Simulation summary

1. intermetallic Sc4AgZn (P4/mmm): r2SCAN unit cell volume (6 atoms) 128.4 Å³
2. HfTi2SiO8 (Pmmm): r2SCAN unit cell volume (12 atoms) 124.5 Å³
3. Ba4SnSiO8 (Pm): r2SCAN+rVV10 unit-cell volume 253.2 Å³, number of formula units Z 1
4. KO3At (R3c): PET-MAD-S 1.6 (machine-learned potential) volume of the conventional unit cell (hexagonal axes) 512.0 Å³, number of atoms in the cell 30
5. Pb4O2SCl2 (C2/m): r2SCAN+rVV10 conventional cell volume (18 atoms) 431.6 Å³
6. intermetallic MnFeCo6 (Amm2): r2SCAN unit-cell volume 181.8 Å³, number of formula units Z 2
7. intermetallic AuIn2Bi (R3m): r2SCAN unit-cell volume (hexagonal axes) 321.5 Å³, number of atoms in the cell 12, volume per atom 26.79 Å³
8. PbMoF6 (I4/m): PET-OMat-S (machine-learned potential) unit-cell volume 347.7 Å³, number of formula units Z 2, volume per atom 21.73 Å³
9. ZnTi(BO3)2 (R-3): r2SCAN+rVV10 unit cell volume (hexagonal axes, Z = 3) 270.9 Å³
10. KMn4SbSe3 (I4mm): r2SCAN+rVV10 cell volume V 441.0 Å³, number of atoms in the cell 18
11. Mg3In2O6 (magnesium indium oxide) (R3m): PBEsol unit cell volume (hexagonal axes, Z = 3) 421.7 Å³, volume per atom 12.78 Å³
12. Ta2Nb3CN4 (P3m1): r2SCAN unit cell volume (10 atoms) 109.4 Å³